{"formula": "Ba2ZnBr6", "sg": "Fm-3m", "xc": "DFT-HSE06", "calculated direct band gap [eV]": 4.29}
{"formula": "Li4ZrTiN4", "sg": "Pmm2", "xc": "DFT-HSE06", "calculated direct band gap [eV]": 3.08, "ρ_calc [g cm⁻³]": 3.27, "E_hull (compound itself excluded from the hull) [meV per atom]": 67}